First-principles data

Zn4Au [I4/mmm]
functional: r²SCAN+SOC
volume of the unit cell: 150.1 Å³
number of formula units Z: 2

NbNaO2 [P6_3/mmc]
functional: DFT (r2SCAN)
unit cell volume: 87.12 Å³
number of formula units Z: 2
volume per atom: 10.89 Å³

WTeO6 [P4/mmm]
functional: SevenNet-0 (machine-learned potential)
unit cell volume: 112.7 Å³
number of formula units Z: 1
volume per atom: 14.09 Å³

InAlSc8N10 [R-3m]
functional: DFT (PBE)
volume of the unit cell (hexagonal axes): 683.7 Å³
number of atoms in the cell: 60